* cubic Fe(110)/cubic CuI(110) junction: r2SCAN+rVV10 minimum interfacial distance 2.38 Å, interfacial dipole 1.07 eV
* rhombohedral PdCoO₂(011̄2)/rhombohedral CuRhO₂(101̄1) junction: r2SCAN+rVV10 minimum interfacial distance 1.82 Å, interfacial dipole -0.57 eV
* rhombohedral AlF₃(0001)/monoclinic Nb₂O₅(100) junction: r2SCAN+rVV10 minimum interfacial distance 1.85 Å
* tetragonal TaP(001)/hexagonal Mg(101̄0) junction: r2SCAN+rVV10 minimum interfacial distance 2.72 Å, ΔΦ (TaP relative to Mg) 0.938 eV
* hexagonal MnBi(101̄0)/half-Heusler ZrCoBi(110) junction: r2SCAN+rVV10 minimum interfacial distance 2.66 Å, interfacial dipole 0.53 eV
* hexagonal Cd(0001)/tetragonal Ba₄As₂O(101) junction: r2SCAN+rVV10 minimum interfacial distance 2.67 Å, interfacial dipole 1.87 eV
* fcc Al(111)/orthorhombic Si₂N₂O(100) junction: r2SCAN+rVV10 minimum interfacial distance 1.90 Å
* cubic GaAs(100)/kesterite Cu₂ZnSnS₄(100) junction: r2SCAN+rVV10 minimum interfacial distance 2.32 Å